First-principles data

rev-vdW-DF2 gives AgCO₃ in Pmn2₁ a total magnetic moment of 0.00 μB/formula unit.
r2SCAN+U+rVV10 predicts that α-CrSr₂O₄ has a magnetic moment of 0.00 μB/formula unit.
r2SCAN+U gives Fe₉O₁₀ in P1̄ a net moment of 6.00 μB/formula unit.
DFT-r2SCAN predicts that Cr₂NaK₃F₁₂ in P4̄m2 (remark: another spin order may be lower) has a magnetic moment of 4.00 μB/formula unit.
r2SCAN+rVV10 gives Tl₂OHCl in P2₁/m a magnetic moment of 0.00 μB per formula unit.
r2SCAN+U predicts that Co2Ti3W(PO4)6 in R3 has a net moment of 2.00 μB/formula unit.
DFT-HSE06 gives SnRaO₃ in Pm3̄m a net moment per formula unit of 0.00 μB.
r2SCAN+U gives vanadyl hydroxide (VO(OH)₂) in C2/c (remark: the magnetic order is undecided) a total magnetic moment of 1.00 μB per formula unit.
DFT-r2SCAN gives ZnBa₂P₂ in Ibam a magnetic moment per formula unit of 0.00 μB.
DFT (LDA) predicts that ZnMn2O4 in I41/amd (remark: not the ground state) has a magnetic moment of 7.92 μB/formula unit.
HSEsol predicts that iron pyrite (FeS₂) has a total magnetic moment of 0.00 μB per formula unit.
r2SCAN+rVV10 gives TaCdAgS₄ in I222 a net magnetic moment of 0.00 μB per formula unit.
WC gives AuNiRuV in Pmmm a magnetic moment of 0.28 μB/formula unit.
DFT-HSE06 gives Ca₄Sr₄Ba₄H₅F₁₉ in P4̄2m a total magnetic moment of 0.00 μB per formula unit.
DFT-r2SCAN gives Rh₃MnK₃S₈ in R3̄m a net magnetic moment of 0.00 μB per formula unit.
r2SCAN+U predicts that CoK₃O₄ in Fmm2 has a total magnetic moment per formula unit of 0.00 μB.
DFT (LDA) gives Cu₂Co₂PtIr in P3m1 (remark: another spin order may be lower) a magnetic moment per formula unit of 3.58 μB.
DFT-r2SCAN predicts that Ti₃Li₄O₈ in P2 has a net magnetisation per formula unit of 0.00 Bohr magnetons.
DFT-HSE06 gives PdNa₂H₄ in P4/mmm a net magnetic moment of 0.00 μB per formula unit.
optB86b-vdW+U predicts that MnV2O4 in Fd-3m has a net magnetisation per formula unit of 1.00 Bohr magnetons.
DFT-r2SCAN predicts that Mn₂Cl₅ in C2/c has a net moment of 0.00 μB/formula unit.
DFT-PBEsol gives Pd₂NpSi₂ in I4/mmm (remark: not the ground state) a total magnetic moment of 3.70 μB/formula unit.
DFT-r2SCAN gives Au₂Pd₉Cr in P4/mmm a total magnetic moment of 0.00 μB/formula unit.
DFT-r2SCAN predicts that ZnZr₄O₂ in Cmcm has a total magnetization of 0.00 μB per formula unit.